Formula & Symmetry & Method & Lowest optical-branch frequency at the BZ center (negative for an imaginary mode) [cm⁻¹] \\
\hline
P2O3 & R3m & rev-vdW-DF2 & -25.16 \\